DFT results

With a learned potential, quasi-harmonic to first order, at constant pressure, on a structure that the potential relaxed and DFT didn't, we obtain for hexagonal AsNb₃Te₃ (P6₃/m, No. 176) a heat capacity at constant pressure at 300 K by a learned potential of 166.6 J/(mol K). With a learned potential, quasi-harmonic to first order, at constant pressure, on a structure that the potential relaxed and DFT didn't, we obtain for cubic BSc₃Sn (Pm3̄m, No. 221) a heat capacity at constant pressure at 300 K by a learned potential of 109.0 J/(mol K). Calculations on cubic Ca₄P₆Rh₇ (Im3̄m, No. 229) with a learned potential, quasi-harmonic to first order, at constant pressure, on a structure that the potential relaxed and DFT didn't yield a heat capacity at constant pressure at 300 K by a learned potential of 389 J/(mol K). With a learned potential, quasi-harmonic to first order, at constant pressure, on a structure that the potential relaxed and DFT didn't, we obtain for monoclinic B₂GdNdO₆ (P2₁/m, No. 11) a heat capacity at constant pressure at 300 K by a learned potential of 168 J/(mol K).